Computed values

Crystal  Symmetry  Method  Nearest neighbours (Rh–Ga) [Å]  Nearest neighbours (Rh–Zn) [Å]  Nearest neighbours (Sr–Rh) [Å]
Sr2Rh4ZnGa3  P-4m2  r2SCAN  2.49  2.50  3.26